DFT results

Au$_{5}$Ag [P$\bar{6}$2m]
functional: DFT-HSE06
unit cell volume (6 atoms): 105.6 Å³

CaAu2HfO4 [P2/m]
functional: DFT-r2SCAN
volume of the unit cell (Z = 1): 122.3 Å³

CaMg$_{6}$Gd [P$\bar{6}$m2]
functional: mBEEF
unit cell volume (Z = 1): 206.4 Å³
volume per atom: 25.80 Å³

wurtzite CdS [P6$_{3}$mc]
functional: PBE+D3(BJ)
unit-cell volume (Z = 2): 102.4 Å³
volume per atom: 25.60 Å³

Au2Ga2S3Se [R3m]
functional: rev-vdW-DF2
volume of the conventional unit cell (hexagonal axes, 24 atoms): 578.0 Å³
volume per atom: 24.08 Å³

ZrSi$_{2}$C$_{3}$ [Imm2]
functional: DFT-r2SCAN
cell volume V: 145.6 Å³
number of formula units Z: 2

YNi$_{2}$In$_{4}$ [I4/mmm]
functional: DFT-HSE06
unit cell volume (14 atoms): 273.8 Å³
volume per atom: 19.56 Å³

Ba$_{2}$TbWO$_{6}$ [Fm$\bar{3}$m]
functional: DFT-r2SCAN
unit cell volume: 598.0 Å³
number of atoms in the cell: 40